GeCSi₄ in #2
functional: PET-OMAD-S (machine-learned potential)
unit-cell volume: 199.6 Å³
number of formula units Z: 2

LaCu5P3 in Cmcm
functional: r²SCAN
volume of the unit cell (36 atoms): 537.1 Å³
volume per atom: 14.92 Å³

Ta₃Ni₂Ge in #227
functional: r²SCAN
unit cell volume (96 atoms): 1408 Å³

Li2Fe3TeO8 in P63mc
functional: MACE-MPA-0 (machine-learned potential)
unit cell volume: 313.9 Å³
number of formula units Z: 2

Ba₂Ta₂O₇ in #12
functional: HSE
volume of the unit cell: 452.6 Å³
number of atoms in the cell: 22

Ag₃NO₄ in #218
functional: r²SCAN
unit cell volume (Z = 2): 200.0 Å³

Sn₄Si₃GeO₁₆ in #25
functional: GGA-PBE
cell volume V: 253.5 Å³
number of formula units Z: 1
volume per atom: 10.56 Å³

Mn₂CoPo₃ in #193
functional: r²SCAN
unit cell volume: 297.2 Å³
number of formula units Z: 2